Calculated properties

Calculations on Tl<sub>4</sub>PbSe<sub>3</sub> in P4/ncc, no. 130 with r2SCAN+rVV10 yield a cell volume V of 921.3 Å³ and a number of atoms in the cell of 32.
With r²SCAN, we obtain for CuCo<sub>2</sub>Ge<sub>2</sub> in Pmma, no. 51 a cell volume V (10 atoms) of 125.8 Å³.
With MS2, we obtain for wurtzite cadmium sulfide a cell volume V of 101.9 Å³, a number of atoms in the cell of 4 and a volume per atom of 25.47 Å³.
Calculations on CdHg<sub>2</sub>STe<sub>2</sub> in P3m1, no. 156 with Stillinger-Weber (force field) yield a cell volume V of 183.3 Å³, a number of formula units Z of 1 and a volume per atom of 30.55 Å³.